crystal, symmetry, system, theory, result
Y4SeS5, No. 12, -, r²SCAN, "lattice contribution to the thermal conductivity along a at 300 K (Boltzmann transport, r2SCAN functional) 3.44 W/mK; κ_lat,b (300 K, BTE, r2SCAN) 6.61 W/mK; r2SCAN BTE lattice thermal conductivity along c at 300 K 1.97 W/mK; mean free path above which phonons carry half of the heat at 300 K (Boltzmann transport, r²SCAN) 23.8 nm; average LTC at 300 K excluding isotope scattering, from r2SCAN Boltzmann transport calculations 3.90 W/mK; four-phonon scattering rate of heat-carrying phonons normalized to their total rate at 300 K (Boltzmann equation, r2SCAN functional) 6.4 %"
SnIrZr2, No. 123, -, r²SCAN, net spin moment 0.0 μB per atom
Au2CuF6, No. 15, -, r²SCAN, electron DOS effective mass 10 m₀; NC (300 K) 8e+20 cm^-3; spacing of the two lowest conduction bands in the spin channel of the CBM 0.14 eV; effective mass (holes) 10 m₀; hole DOS mass mdh 13 m₀; effective density of states at the valence band edge at 300 K 1.1e+21 cm^-3
In2Ag2Pd2ZrHf, No. 115, -, r²SCAN, N(EF) 0.36 per eV per atom
IrSc3Y3Te2, No. 189, -, r²SCAN, Y 4d PDOS at EF (states/eV/Y atom) 0.88; Sc 3d PDOS at EF (states/eV/Sc atom) 0.98; Ir 5d PDOS at EF (states/eV/Ir atom) 0.37; Te 5s PDOS at EF (states/eV/Te atom) 0.005; Te 5p PDOS at EF (states/eV/Te atom) 0.049
FeGdGe2, No. 63, -, GGA-PBEsol, density of states within about 0.2 eV of the Fermi energy 0.959 states/eV per atom; spin polarisation of the electronic states near the Fermi level -23.07 %; maximum local spin moment 6.972 μB
W4Nb5, No. 139, -, r²SCAN, spectral extent of optical hyperbolicity 0.00 eV; average interband ε₂ between 800 and 2500 nm 39
Ba2HfTiS6, R-3m, -, r²SCAN, hull distance 36 meV atom⁻¹; cohesive energy per atom 5.29 eV per atom; volumetric mass density 4.77 g/cm³; formation energy E_f calculated with spin–orbit coupling (SOC) -2.009 eV per atom
Ru5Zr4Hf, No. 123, -, r²SCAN, reflectance at 450 nm 48 %; reflectance at 550 nm 50 %; reflectance at 633 nm 53 %; reflectance at 650 nm 54 %
Sn4AuCo(101) slab, No. 123, d_slab = 14.8 Å, GGA-PBEsol, surface energy per unit area 0.6 J/m^2
FeBa2As2O6, No. 12, -, r2SCAN+U, barium phonon band centre 101 cm^-1; iron phonon band centre 187 cm^-1; arsenic phonon band centre 247 cm^-1; oxygen phonon band centre 368 cm^-1
C12H15NO, No. 4, -, r2SCAN+rVV10, C–H nearest-neighbor distance 1.08 angstrom; C–N nearest-neighbor distance 1.16 angstrom; C–O nearest-neighbor distance 1.21 angstrom; nearest-neighbour spacing d(C–C) 1.33 angstrom